TiTeS [P3m1] by r2SCAN+rVV10 → spin polarisation of the current, negative for the minority spin 0.00 %, root-mean-square Fermi velocity 2.71 10⁵ m/s, lowest plasma frequency of any direction 0.54 eV, resistivity times mean free path 53.4 10⁻¹⁶ Ω m², resistivity times mean free path, along the best axis 38.4 10⁻¹⁶ Ω m², resistivity times mean free path, along the worst axis 248.2 10⁻¹⁶ Ω m²